Within optB88-vdW+SOC, Au2CoSn (Fm-3m) (remark: not the ground state; doubtful) is found to have a total magnetic moment of 1.41 μB/formula unit. Tl₂Sc₂NpS₆ (#12) was studied in r2SCAN+rVV10, where its total magnetic moment equals 0.00 μB/formula unit. Within AM05, Mn₂AlSi (#139) (remark: other calculations of this phase find no net moment) is found to have a total magnetic moment of 4.20 μB/formula unit. BaHo₂PdO₅ (#127) was studied in GGA-PBE (remark: 4f moments left out), where its total magnetic moment equals 0.00 μB/formula unit. CuFe₂Cl₆ (#9) was studied in r2SCAN+U+rVV10, where its total magnetic moment equals 0.00 μB/formula unit. Mn7Os3 (P21) was studied in r²SCAN, where its total magnetic moment equals 0.00 μB/formula unit. Within r2SCAN+rVV10, Cs₂MoO₂F₄ (#44) is found to have a total magnetic moment of 0.00 μB/formula unit. Within r2SCAN+U, NdMnO3 (Pnma) (remark: 4f moments left out) is found to have a total magnetic moment of 4.0 μB/formula unit.